Calculated properties

r2SCAN+rVV10 predicts that AgAuAl2Te4 (I-4, tetragonal) has a √⟨u²⟩ per Cartesian component for Ag at 0 K of 0.053 Å, a √⟨u²⟩ per Cartesian component for Au at 0 K of 0.051 Å, a √⟨u²⟩ per Cartesian component for Al at 0 K of 0.055 Å and a √⟨u²⟩ per Cartesian component for Te at 0 K of 0.042 Å.

r2SCAN predicts that BaMgGaAl2 (Imm2, orthorhombic) has a heat of formation of -0.33 eV per atom.

r2SCAN+rVV10 with HSE06 band edges gives arsenic incorporated on the selenium sublattice in TeSe5 (C2, monoclinic) (Wyckoff site 2b, x = 0, y = 0.95, z = 0.5, growth conditions minimizing the defect formation energy) a formation energy with the Fermi level at midgap of 0.52 eV.

r2SCAN + SOC gives p-type conduction in Sr2MoO5 (P1, triclinic) (remark: The holes are so heavy that they may hop rather than move in bands, which the calculation assumes) a S at carrier concentration 1e+18 cm⁻³ and T = 300 K of 785 μV/K, a S at carrier concentration 1e+19 cm⁻³ and T = 300 K of 587 μV/K, a S at carrier concentration 1e+20 cm⁻³ and T = 300 K of 388 μV/K and a S at carrier concentration 1e+21 cm⁻³ and T = 300 K of 184 μV/K.